DFT results

PET-OMat-S (machine-learned potential) predicts that CoWSb2 (P63/mmc) has a cell volume V of 149.0 Å³ and a number of atoms in the cell of 8.